beta-gallium oxide (#12), (100) facet, 12.1 Å film; RPBE; theoretical E_gap: 2.20 eV [expt.: bulk Ga2O3 (β, C2/m): optical gap = 4.7 eV (single crystal, (100) face, UV transmission)]
tetragonal HfSnO₄ (#115); BLYP; cell volume per atom: 12.3 Å³/atom
rutile tin dioxide (#136), +2.25% biaxial strain in the (001) plane, other dimensions held; DFT (LDA); electron band mass: 0.16 m_0 [expt.: unstrained SnO2 (P42/mnm): electron mass = 0.3 m_e (density-of-states)]
orthorhombic NaCo₄Se₄ (#25); DFT (r2SCAN); largest atom-resolved magnetic moment: 2.13 μ_B; magnetization: 0.00 T; absolute DOS spin polarization at E_F: 0.0 %; lowest energy among non-FM spin configurations, referenced to FM: -14 meV per magnetic atom
NdTe2 (I4/mmm); DFT-PBE; theoretical density: 7.07 g/cm3; energy above the lowest-energy combination of other phases: 36 meV atom⁻¹; total DOS at the Fermi energy: 0.21 per eV per atom
Si2CSn (Fmm2); DFT-PBEsol (remark: without LO-TO splitting); highest phonon wavenumber at q = 0 (without LO–TO splitting): 689 1/cm
Ti2Ta (I4/mmm); DFT-PBE; total magnetic moment per atom: 0.00 μB per atom
Li9Hg (R-3m); DFT (r2SCAN); E_form: -0.11 eV/atom